crystal, space group, theory, reflectivity (450 nm) [%], reflectivity (550 nm) [%], reflectivity (633 nm) [%], reflectivity (650 nm) [%]
Ca3Ta3VN8, R-3m, r2SCAN meta-GGA, 31, 28, 25, 25
PtRh8, "I4/mmm, tetragonal", r2SCAN meta-GGA, 77, 82, 82, 82
AuPtPdTe4, "Imma, orthorhombic", r2SCAN+rVV10, 51, 47, 49, 50
Au2CuMg8, "C2/m, monoclinic", r2SCAN meta-GGA, 73, 81, 81, 80
AlCu2AgSe4, "I-42m, tetragonal", r2SCAN meta-GGA, 10, 4, 13, 26
CuGa, Pnma, r2SCAN meta-GGA, 73, 70, 67, 67
AlAu4Sr2Ge3, "P-4m2, tetragonal", r2SCAN meta-GGA, 49, 50, 54, 56
Al12AgSc4, "Im-3m, cubic", r2SCAN meta-GGA, 55, 63, 64, 64
Ga4Ir2YLa, "Amm2, orthorhombic", r2SCAN meta-GGA, 46, 55, 53, 53
BaSrIn6, Pmm2, r2SCAN meta-GGA, 63, 62, 63, 63
IrW4Ta5, "P4/mmm, tetragonal", r2SCAN meta-GGA, 50, 55, 60, 61
CuNi2W, "P4/mmm, tetragonal", r2SCAN meta-GGA, 52, 59, 65, 65
RhHf, "Immm, orthorhombic", r2SCAN meta-GGA, 44, 50, 54, 54
Nb15Mo, Cmmm, r2SCAN meta-GGA, 58, 56, 57, 57
Al2Zn, "P-3m1, trigonal", r2SCAN meta-GGA, 87, 85, 86, 86
Nb12Sn3Ge, Pmmm, r2SCAN meta-GGA, 53, 55, 56, 56